1. Sr3Ce2PaN6 (C2/m): r²SCAN heat capacity at constant volume (50 K) 59 J/(mol K), heat capacity at constant volume (100 K) 148 J/(mol K), heat capacity at constant volume (200 K) 236 J/(mol K), heat capacity at constant volume (298 K) 266 J/(mol K), heat capacity at constant volume (600 K) 290 J/(mol K), heat capacity at constant volume (1000 K) 296 J/(mol K)
2. hexagonal Rh6SrAs4 (P-6m2): r²SCAN ΔE_hull 15 meV/atom, energy of cohesion 4.85 eV atom⁻¹, density of states at the Fermi energy 0.48 per eV per atom, band-structure Sommerfeld coefficient γ_band 12.3 mJ/(mol K²), theoretical density 9.58 g cm⁻³
3. orthorhombic Mo2P3 (Amm2): PBEsol+DMFT electronic heat capacity coefficient 2.820 mJ/(mol K²)
4. tetragonal Mg2Ca2GeSi (P4mm): r²SCAN heat capacity at constant volume (50 K) 31.8 J/(mol K), heat capacity at constant volume (100 K) 85.8 J/(mol K), heat capacity at constant volume (200 K) 127.2 J/(mol K), heat capacity at constant volume (298 K) 138.6 J/(mol K), heat capacity at constant volume (600 K) 147.0 J/(mol K), heat capacity at constant volume (1000 K) 148.8 J/(mol K)